## K2FeVO5 (C2)
r2SCAN+U results
unit cell volume: 631.1 Å³
number of atoms in the cell: 36

## triclinic La₄MgTi₃O₁₂ (#2)
HSE results
unit cell volume: 246.8 Å³
number of formula units Z: 1

## orthorhombic ZrTi₃O₈ (#65)
DFT-LDA results
unit cell volume: 255.3 Å³
number of formula units Z: 2

## tetragonal Zr₆TiV₃Ag₂ (#107)
MACE-MPA-0 (machine-learned potential) results
unit cell volume: 465.3 Å³
number of atoms in the cell: 24
volume per atom: 19.39 Å³

## monoclinic AlBO₃ (#9)
HSE results
unit cell volume (20 atoms): 200.8 Å³
volume per atom: 10.04 Å³

## beta-Ga₂O₃
GGA-PBEsol results
unit cell volume (Z = 4): 211.2 Å³

## orthorhombic BeZn₂S₃ (#44)
r2SCAN+D3(BJ)-ATM results
unit cell volume (12 atoms): 210.2 Å³

## hexagonal TiAl₂ (#194)
r²SCAN results
unit cell volume: 189.7 Å³
number of atoms in the cell: 12

## tetragonal Ag₂CuGeSe₄ (#82)
GGA-PBEsol results
unit cell volume (16 atoms): 374.9 Å³

## AgSbSe2 (P4mm)
rev-vdW-DF2 results
unit cell volume (4 atoms): 97.79 Å³
volume per atom: 24.45 Å³

## NaBeAs (P4/nmm)
r²SCAN results
unit cell volume (Z = 2): 103.3 Å³

## hexagonal BeReN₂ (#194)
MACE-MPA-0 (machine-learned potential) results
unit cell volume (8 atoms): 66.74 Å³